Computed values

| formula | theory | electron barrier from Si into Si₀.₇₅Ge₀.₂₁₈₇₅Sn₀.₀₃₁₂₅ [eV] | hole barrier from Si into Si₀.₇₅Ge₀.₂₁₈₇₅Sn₀.₀₃₁₂₅ [eV] | calculated bandgap of Si [eV] | calculated bandgap of Si₀.₇₅Ge₀.₂₁₈₇₅Sn₀.₀₃₁₂₅ [eV] |
|---|---|---|---|---|---|
| Si/Si0.75Ge0.21875Sn0.03125 on Si(110) | HSE06+SOC | 0.010 | -0.373 | 1.123 | 0.760 |